First-principles data

Compound & Symmetry & System & Theory & Result \\
\hline
AgBaLaS$_3$ & Pnma & at 600 K & r²SCAN+rVV10 & frequency below which heat is carried in 100 nm grains (50%) 49 cm-1; frequency below which heat is carried in 100 nm grains (90%) 119 cm-1 \\
Y3AlO6 & R-3 & at 300 K & r²SCAN & frequency below which heat is carried in 100 nm grains (50%) 92 cm-1; frequency below which heat is carried in 100 nm grains (90%) 210 cm-1 \\
AlHSiSr & P3m1 & at 600 K & r²SCAN & frequency below which heat is carried in 100 nm grains (50%) 93 cm-1; frequency below which heat is carried in 100 nm grains (90%) 301 cm-1 \\
Ag$_2$Al$_2$SSe$_3$ & C2 & at 300 K & r²SCAN & frequency below which heat is carried in 100 nm grains (50%) 41 cm-1; frequency below which heat is carried in 100 nm grains (90%) 349 cm-1 \\
Mg$_2$O$_3$V & Immm & at 300 K & r²SCAN+U & frequency below which heat is carried in 100 nm grains (50%) 202 cm-1; frequency below which heat is carried in 100 nm grains (90%) 366 cm-1 \\
kotoite-type B$_2$Cd$_3$O$_6$ & - & at 600 K & r²SCAN & frequency below which heat is carried in 100 nm grains (50%) 60 cm-1; frequency below which heat is carried in 100 nm grains (90%) 270 cm-1 \\
Na$_2$PtSe$_2$ & Cmc2$_1$ & at 300 K & r²SCAN & frequency below which heat is carried in 100 nm grains (50%) 51 cm-1; frequency below which heat is carried in 100 nm grains (90%) 111 cm-1 \\
high-pressure O$_3$U & - & at 600 K & r²SCAN & frequency below which heat is carried in 100 nm grains (50%) 60 cm-1; frequency below which heat is carried in 100 nm grains (90%) 654 cm-1 \\
Li2C2 & Immm & at 300 K & r²SCAN & frequency below which heat is carried in 100 nm grains (90%) 315 cm-1 \\
N$_2$TiZn & I$\bar{4}$2d & at 300 K & r²SCAN & frequency below which heat is carried in 100 nm grains (50%) 96 cm-1; frequency below which heat is carried in 100 nm grains (90%) 216 cm-1 \\
CoK$_2$S$_2$ & Ibam & at 300 K & r²SCAN+rVV10 & frequency below which heat is carried in 100 nm grains (50%) 53 cm-1; frequency below which heat is carried in 100 nm grains (90%) 124 cm-1 \\
Ag$_2$GaInSe$_2$Te$_2$ & C2 & at 300 K & r²SCAN+rVV10 & frequency below which heat is carried in 100 nm grains (50%) 34 cm-1; frequency below which heat is carried in 100 nm grains (90%) 86 cm-1 \\
Al$_4$Gd$_4$O$_{11}$ & Pm & at 600 K & r²SCAN & frequency below which heat is carried in 100 nm grains (50%) 74 cm-1; frequency below which heat is carried in 100 nm grains (90%) 463 cm-1 \\
Ca$_5$Ge$_2$P$_6$ & Pbam & at 300 K & r²SCAN & frequency below which heat is carried in 100 nm grains (50%) 81 cm-1; frequency below which heat is carried in 100 nm grains (90%) 174 cm-1 \\
InO$_4$W & Cmmm & at 300 K & r²SCAN+U & frequency below which heat is carried in 100 nm grains (50%) 116 cm-1; frequency below which heat is carried in 100 nm grains (90%) 257 cm-1 \\
BaGeP$_2$ & I$\bar{4}$2d & at 600 K & r²SCAN+rVV10 & frequency below which heat is carried in 100 nm grains (50%) 47 cm-1; frequency below which heat is carried in 100 nm grains (90%) 145 cm-1 \\
BaBi$_2$O$_6$ & P$\bar{3}$1m & at 300 K & r²SCAN & frequency below which heat is carried in 100 nm grains (50%) 57 cm-1; frequency below which heat is carried in 100 nm grains (90%) 216 cm-1 \\
half-Heusler CoGeNb & - & at 600 K & r²SCAN & frequency below which heat is carried in 100 nm grains (50%) 153 cm-1; frequency below which heat is carried in 100 nm grains (90%) 228 cm-1 \\
GeO$_4$Sr$_2$ & Fddd & at 300 K & r²SCAN & frequency below which heat is carried in 100 nm grains (50%) 66 cm-1; frequency below which heat is carried in 100 nm grains (90%) 148 cm-1 \\
AsLaO$_2$Ti & Cmcm & at 600 K & r²SCAN & frequency below which heat is carried in 100 nm grains (50%) 89 cm-1; frequency below which heat is carried in 100 nm grains (90%) 251 cm-1 \\
Ba$_2$FeO$_6$Sc & Fm$\bar{3}$m & at 300 K & r²SCAN+U & frequency below which heat is carried in 100 nm grains (50%) 93 cm-1; frequency below which heat is carried in 100 nm grains (90%) 287 cm-1 \\
BaCoCuO$_5$Y & P4mm & at 300 K & r²SCAN+U & frequency below which heat is carried in 100 nm grains (50%) 102 cm-1; frequency below which heat is carried in 100 nm grains (90%) 381 cm-1 \\
O$_7$Sn$_2$Yb$_2$ pyrochlore & - & at 300 K & r²SCAN & frequency below which heat is carried in 100 nm grains (50%) 63 cm-1; frequency below which heat is carried in 100 nm grains (90%) 265 cm-1 \\
half-Heusler CoSnTa & - & at 300 K & r²SCAN & frequency below which heat is carried in 100 nm grains (50%) 103 cm-1; frequency below which heat is carried in 100 nm grains (90%) 170 cm-1 \\